Calculated properties

NbMnP (Pnma, #62) by r²SCAN+SOC → local orbital moment on Nb for spin quantisation along the c axis 0.003 μB, Nb orbital magnetic moment (spin quantization axis along a) -0.003 μB
Fe15Ir (Pm-3m, #221) by r²SCAN+SOC → Ir orbital magnetic moment (spin quantization axis along a) 0.022 μB
In2AlCrO6 (R3, #146) by r²SCAN+SOC → local orbital moment on Cr for spin quantisation along the c axis -0.026 μB, Cr orbital magnetic moment (spin quantization axis along a) -0.025 μB
Ti2Nb2Co (I4/mmm) by r²SCAN+SOC → local orbital moment on Co for spin quantisation along the c axis 0.048 μB, Co orbital magnetic moment (spin quantization axis along a) 0.050 μB
Zr2Co2Ga (Immm, #71) by r²SCAN+SOC → orbital magnetic moment of cobalt with spins along the b axis 0.052 μB, Co orbital magnetic moment (spin quantization axis along a) 0.045 μB
ScCo3C (Pm-3m, #221) by r²SCAN+SOC → Sc orbital magnetic moment (spin quantization axis along a) -0.007 μB, Co orbital magnetic moment (spin quantization axis along a) 0.025 μB
TiCrSi (P-62m) by r²SCAN+SOC → local orbital moment on Ti for spin quantisation along the c axis -0.006 μB, Ti orbital magnetic moment (spin quantization axis along a) -0.007 μB
LiCa3RuO6 (R-3c, #167) by r²SCAN+SOC → local orbital moment on O for spin quantisation along the c axis 0.003 μB, O orbital magnetic moment (spin quantization axis along a) 0.003 μB
MnPt6In (Fm-3m, #225) by r²SCAN+SOC → local orbital moment on Pt for spin quantisation along the c axis -0.014 μB, Pt orbital magnetic moment (spin quantization axis along a) -0.015 μB
Fe2NiPdN (P4/mmm, #123) by r²SCAN+SOC → local orbital moment on Ni for spin quantisation along the c axis 0.031 μB, local orbital moment on N for spin quantisation along the c axis 0.002 μB, Ni orbital magnetic moment (spin quantization axis along a) 0.016 μB
Zr3Fe3GaGe2 (P-62m, #189) by r²SCAN+SOC → Zr orbital magnetic moment (spin quantization axis along a) -0.001 μB, Fe orbital magnetic moment (spin quantization axis along a) 0.068 μB, Fe orbital moment for magnetization along [120] 0.067 μB
AgInCr4Se8 (F-43m, #216) by r²SCAN+SOC → Ag orbital magnetic moment (spin quantization axis along a) 0.004 μB, Cr orbital magnetic moment (spin quantization axis along a) -0.005 μB
Co2RuZnN (P4/mmm, #123) by r²SCAN+SOC → local orbital moment on N for spin quantisation along the c axis 0.004 μB, Co orbital magnetic moment (spin quantization axis along a) 0.045 μB, N orbital magnetic moment (spin quantization axis along a) 0.000 μB
TiWMnFe (F-43m, #216) by r²SCAN+SOC → local orbital moment on Fe for spin quantisation along the c axis 0.042 μB, Fe orbital magnetic moment (spin quantization axis along a) 0.042 μB
Ba3Rh2RuO9 (R3m, #160) by r²SCAN+SOC → local orbital moment on Ru for spin quantisation along the c axis -0.008 μB, Ru orbital magnetic moment (spin quantization axis along a) -0.023 μB
Zr3VZn8 (R3m) by r²SCAN+SOC → local orbital moment on V for spin quantisation along the c axis -0.036 μB, V orbital magnetic moment (spin quantization axis along a) -0.038 μB
CoAgZn2 (P4/mmm, #123) by r²SCAN+SOC → local orbital moment on Co for spin quantisation along the c axis 0.062 μB, Co orbital magnetic moment (spin quantization axis along a) 0.065 μB
MnPdGe (P-62m, #189) by r²SCAN+SOC → Pd orbital magnetic moment (spin quantization axis along a) 0.003 μB
Fe2CoAuN (P4/mmm, #123) by r²SCAN+SOC → N orbital magnetic moment (spin quantization axis along a) 0.003 μB
Cr2FeIr9 (P4/mmm) by r²SCAN+SOC → local orbital moment on Cr for spin quantisation along the c axis 0.083 μB, local orbital moment on Fe for spin quantisation along the c axis 0.085 μB, Cr orbital magnetic moment (spin quantization axis along a) 0.071 μB
VIr3Al2 (P4/mmm, #123) by r²SCAN+SOC → V orbital moment for magnetization along [1 −1 0] 0.018 μB, V orbital moment for magnetization along [110] 0.016 μB
SrCuCr2O8 (P-1, #2) by r²SCAN+SOC → orbital contribution to the Cu magnetic moment with spins oriented along [0.25 1 0.56] 0.030 μB, orbital contribution to the Cu magnetic moment with spins oriented along [1 0.56 −0.83] 0.032 μB
Fe2NiCuN (P4/mmm, #123) by r²SCAN+SOC → Cu orbital moment for magnetization along [110] 0.010 μB, N orbital moment for magnetization along [110] 0.002 μB
Fe5Ni (P4/mmm) by r²SCAN+SOC → local orbital moment on Ni for spin quantisation along the c axis 0.038 μB, Ni orbital magnetic moment (spin quantization axis along a) 0.043 μB
Ti3Fe2Ni (P4/mmm) by r²SCAN+SOC → local orbital moment on Ni for spin quantisation along the c axis 0.011 μB, Ni orbital magnetic moment (spin quantization axis along a) 0.018 μB
Ta3W2Fe (P4/mmm, #123) by r²SCAN+SOC → local orbital moment on Fe for spin quantisation along the c axis 0.092 μB, Fe orbital magnetic moment (spin quantization axis along a) 0.085 μB
YMn6Ga2Sn4 (P6/mmm, #191) by r²SCAN+SOC → local orbital moment on Y for spin quantisation along the c axis -0.004 μB
EuZr(BO3)2 (R-3) by r²SCAN+SOC → local orbital moment on Zr for spin quantisation along the c axis -0.002 μB, Zr orbital magnetic moment (spin quantization axis along a) -0.002 μB
MnRhSn (P63/mmc, #194) by r²SCAN+SOC → local orbital moment on Rh for spin quantisation along the c axis 0.008 μB, Rh orbital magnetic moment (spin quantization axis along a) 0.011 μB
Fe4Pd3Pt (Pmma, #51) by r²SCAN+SOC → orbital magnetic moment of platinum with spins along the b axis 0.087 μB
CaRuVO6 (P-31c) by r²SCAN+SOC → orbital contribution to the V magnetic moment with spins oriented along [1 0 −0.01] 0.002 μB, orbital contribution to the O magnetic moment with spins oriented along [1 0 −0.01] 0.003 μB
ScMn4Si2 (P42/mnm, #136) by r²SCAN+SOC → local orbital moment on Sc for spin quantisation along the c axis -0.003 μB, Sc orbital magnetic moment (spin quantization axis along a) -0.003 μB